Crystal & Space group & Functional & Result \\
\hline
ZrHfS4 & P4/mmm & DFT-PBE & conventional cell volume 121.0 Å³; number of atoms in the cell 6 \\
Au$_{2}$OsSc$_{8}$ & C2/m & r2SCANh & conventional cell volume (Z = 2) 464.2 Å³ \\
AlRu$_{6}$Zr$_{5}$ & Immm & DFT-r2SCAN & conventional cell volume 400.6 Å³; number of atoms in the cell 24 \\
Al$_{8}$Mn$_{4}$Lu & I4/mmm & DFT-r2SCAN & conventional cell volume (26 atoms) 395.2 Å³; volume per atom 15.20 Å³ \\